Calculated properties

Crystal, Symmetry, System, Functional, Result
Na2MgRhF8, "Cmmm, no. 65", -, HSE06, calculated band gap 2.26 eV
BiIn2Se4, "Imma, no. 74", -, r²SCAN+rVV10, colour CIELAB (L*) 64; colour CIELAB (a*) -1; colour CIELAB (b*) -6; colour CIELAB (C*) 6
C13H13N3O4, "Pc, no. 7", -, r²SCAN+rVV10, mean electron effective mass 14.00 m_e
Ba2LaAlS5, "Cmc2_1, no. 36", temp. 600 K, r²SCAN+rVV10, lattice thermal conductivity within one 100 nm grain (a) 1.6 W/(m K); lattice thermal conductivity within one 100 nm grain (b) 0.55 W/(m K); lattice thermal conductivity within one 100 nm grain (c) 0.73 W/(m K)